First-principles data

r²SCAN run on dicalcium cuprate in Immm, no. 71, -3% uniaxial strain along [100], other dimensions held finished: average nearest-neighbor distance = 2.045 angstrom, shortest Cu–neighbor distance in the first coordination shell = 1.892 angstrom, maximum distance from Cu to its first-shell neighbors = 1.934 angstrom
r²SCAN run on MgSb4O8 in P-1, on the lattice of MgBi4O8 finished: average nearest-neighbor distance = 2.053 angstrom, mean Sb-site bond distance (CN = 6) = 2.329 angstrom